DFT results

AlTa3C4 (C2/m) by MACE-MPA-0 (machine-learned potential) → unit-cell volume 175.0 Å³, number of atoms in the cell 16, volume per atom 10.94 Å³
TaS<sub>2</sub> (tantalum(IV) sulfide) (No. 166) by PBE+D3(BJ) → conventional cell volume (hexagonal axes, Z = 6) 337.8 Å³
ZrGe (zirconium monogermanide) (No. 225) by PET-OMat-S (machine-learned potential) → conventional cell volume (8 atoms) 164.9 Å³, volume per atom 20.61 Å³
Ga<sub>3</sub>Al<sub>3</sub>Sb<sub>4</sub>As<sub>2</sub> (No. 156) by PET-OMat-S (machine-learned potential) → unit cell volume (12 atoms) 335.3 Å³
SnBiTe3 (R-3) by rev-vdW-DF2 → unit-cell volume (hexagonal axes) 1066 Å³, number of atoms in the cell 30, volume per atom 35.54 Å³
LiBC (lithium borocarbide) (No. 187) by DFT (PBEsol) → volume of the unit cell 22.78 Å³, number of atoms in the cell 3, volume per atom 7.593 Å³
Ga<sub>2</sub>BeSiP<sub>4</sub> (No. 121) by r2SCAN+rVV10 → unit cell volume (Z = 2) 292.8 Å³
CuYSSe (No. 35) by DFT (PBEsol) → conventional cell volume (16 atoms) 337.5 Å³, volume per atom 21.09 Å³
Sr6TeSe2I6 (C2/m) by rev-vdW-DF2 → volume of the conventional unit cell (30 atoms) 1185 Å³
Pt<sub>6</sub>YbTmB<sub>2</sub> (No. 99) by DFT (PBE) → cell volume V (10 atoms) 159.1 Å³
TiHfSiGe (No. 6) by SevenNet-0 (machine-learned potential) → volume of the unit cell (8 atoms) 133.7 Å³, volume per atom 16.71 Å³
TlYb<sub>3</sub>C (No. 221) by DFT (r2SCAN) → unit cell volume 116.5 Å³, number of formula units Z 1
BaMgZn2Ga2 (P-3m1) by DFT (r2SCAN) → cell volume V (Z = 1) 132.7 Å³
AlInPAs (No. 31) by SevenNet-0 (machine-learned potential) → unit cell volume 197.1 Å³, number of formula units Z 2
IrAsTe (Pmn21) by hybrid DFT (HSE06) → unit cell volume 121.9 Å³, number of atoms in the cell 6
CrVO<sub>4</sub> (chromium orthovanadate) (No. 30) by r2SCAN+U → volume of the unit cell 117.2 Å³, number of formula units Z 2
Ir<sub>7</sub>Ta (No. 225) by PET-MAD-S 1.6 (machine-learned potential) → conventional cell volume (32 atoms) 468.4 Å³
PdPtTi (No. 129) by vdW-DF2 → cell volume V 102.9 Å³, number of atoms in the cell 6
WHfO<sub>5</sub> (No. 107) by DFT (LDA) → conventional cell volume 263.8 Å³, number of atoms in the cell 14
Na<sub>6</sub>Fe<sub>2</sub>C<sub>4</sub>O<sub>16</sub>S (No. 70) by r2SCAN+U → unit cell volume 2684 Å³, number of formula units Z 8
Ga<sub>2</sub>AsSb (No. 31) by hybrid DFT (HSE06) → cell volume V 413.0 Å³, number of formula units Z 4
Cd<sub>4</sub>SSe<sub>2</sub>Te (No. 8) by Stillinger-Weber (force field) → volume of the unit cell 454.2 Å³, number of atoms in the cell 16
Pt<sub>2</sub>S<sub>3</sub>Se (No. 6) by r2SCAN+rVV10 → volume of the conventional unit cell 116.1 Å³, number of formula units Z 1
Mg2La2Ag2SiGe3 (C2) by DFT (PBEsol) → unit cell volume 411.9 Å³, number of formula units Z 2